We ran r2SCAN on La4YAg5 [P4/mmm] and found that its bare intraband plasma frequency ħω_p is 4.52 eV, its lowest bare plasma energy over all polarisations is 3.82 eV, its lowest plasmon excitation energy is 10.92 eV, its localized surface plasmon resonance quality factor −ε1/ε2 at 633 nm is 0.36, its αs (opaque sample) is 41 % and its visible light transmission (VLT) through a 10 nm film is 37 %.
We ran HSE06 on the (010) surface of BeZnS2 [Pmc21] (6.3 Å film) and found that its conduction band minimum below the vacuum level is 2.41 eV.